Computed values

## alpha-beryllium monoxide
r²SCANh results
Debye temperature T$_{D}$: 1294 K
measured: Debye temperature 1173 K (approximate)

## C15 HfV2 (Fd-3m)
HSEsol results
Debye temperature T$_{D}$: 339 K
measured: Debye temperature 187 K (Laves phase, calorimetric)